Calculated properties

| Formula | Symmetry | Method | Remark | Cell volume [Å³] | Number of atoms in the cell |
|---|---|---|---|---|---|
| tetragonal FePt2Pd | P4/mmm | PET-OMat-S (machine-learned potential) | not the ground state | 58.86 | 4 |